formula, space group, method, remark, result
FNa3O4Se, P-43m, HSE06, -, volume of the conventional unit cell (Z = 1) 128.0 Å³
Al3Cu, Cmmm, PBEsol, -, volume of the unit cell (Z = 2) 118.3 Å³
tin diselenide (SnSe2), R-3m, SCAN+rVV10, -, cell volume V (hexagonal axes) 240.9 Å³; number of formula units Z 3; volume per atom 26.77 Å³
titanium monosilicide (TiSi), Cmmm, PBEsol, -, unit cell volume 56.66 Å³; number of atoms in the cell 4
Al3C2P2V, P-3m1, PBEsol, -, cell volume (Z = 2) 188.9 Å³; volume per atom 11.80 Å³
AlTiO3, R-3, r2SCAN, -, unit cell volume (hexagonal axes) 285.9 Å³; number of atoms in the cell 30
chromatite (calcium chromate), -, rMS-RPBEl, -, cell volume V 352.9 Å³; number of atoms in the cell 24
CsRbGa2O4, I-4, PBEsol, -, volume of the conventional unit cell 268.8 Å³; number of formula units Z 2; volume per atom 16.80 Å³
full-Heusler GeLiPd2, -, PBEsol, -, volume of the conventional unit cell 214.7 Å³; number of formula units Z 4
B2FeMn2, Cmmm, r2SCAN, -, unit-cell volume 178.8 Å³; number of atoms in the cell 20
GeRu2Si, P21, PET-OMAD-S (machine-learned potential), -, volume of the unit cell (8 atoms) 107.7 Å³
Bi2SSb2Se3Te2, Cm, PBE+D3(BJ), -, volume of the unit cell (40 atoms) 1134 Å³
NbWIr2, Pmmm, AM05, -, cell volume (4 atoms) 60.16 Å³
AlHfNbO6, P-31c, r2SCAN, -, cell volume (18 atoms) 195.1 Å³
Li5PTe, P4/mmm, MACE-MPA-0 (machine-learned potential), -, volume of the unit cell 121.3 Å³; number of formula units Z 1; volume per atom 17.33 Å³
Co5Ir3Rh, Imm2, MACE-MPA-0 (machine-learned potential), -, unit cell volume 228.4 Å³; number of atoms in the cell 18
CaGe2MnY, Cmcm, r2SCAN, -, volume of the unit cell 437.6 Å³; number of formula units Z 4
AgPtZr2, P4/mmm, EAM (force field), doubtful: it relaxed to a cell whose proportions differ from the given one's by over 8%, cell volume 80.35 Å³; number of formula units Z 1
NbP, Fm-3m, PET-OMAD-S (machine-learned potential), -, conventional cell volume (8 atoms) 127.4 Å³
Ge2S2SnTe, P3m1, PBE, -, cell volume 150.0 Å³; number of formula units Z 1
AsGaIn2N4, I-4, SevenNet-l3i5 (machine-learned potential), -, unit cell volume 230.0 Å³; number of formula units Z 2
ErCu(TeO3)2Br, P21/c, r2SCAN, -, unit cell volume 736.1 Å³; number of atoms in the cell 44; volume per atom 16.73 Å³
AgIn2Li2, R3m, PBE, -, "volume of the conventional unit cell (hexagonal axes, 15 atoms) 295.3 Å³; volume per atom 19.68 Å³"
ThMnAl, Imma, r2SCAN, -, cell volume 250.3 Å³; number of atoms in the cell 12
Mg2PbSe3, C2/m, r2SCAN, -, cell volume (12 atoms) 281.0 Å³
Mn2Fe3Ge3, R-3m, r2SCAN, doubtful, "cell volume (hexagonal axes, 24 atoms) 305.4 Å³"
Sr2Al2O5, Immm, r2SCAN, -, unit cell volume 357.4 Å³; number of atoms in the cell 18; volume per atom 19.85 Å³
CoPtTiW, Pmmm, PBEsol, -, conventional cell volume (4 atoms) 55.09 Å³; volume per atom 13.77 Å³
Sc2Cu2Bi, P4/mbm, PBEsol, -, cell volume V 184.5 Å³; number of formula units Z 2
Bi6GaLa17O36, P1, r2SCANh, -, unit-cell volume 1071 Å³; number of atoms in the cell 60; volume per atom 17.85 Å³
Br2Ca6ClSb3, P31m, vdW-DF2, -, volume of the unit cell (12 atoms) 449.0 Å³; volume per atom 37.41 Å³
Ba2RuTaO6, Fm-3m, PBEsol, -, volume of the conventional unit cell 521.4 Å³; number of atoms in the cell 40